First-principles data

Calculations on SrAg$_{2}$Te$_{2}$ (P$\bar{3}$m1, #164) with r²SCAN yield a unit cell volume of 147.3 Å³, a number of atoms in the cell of 5 and a volume per atom of 29.47 Å³.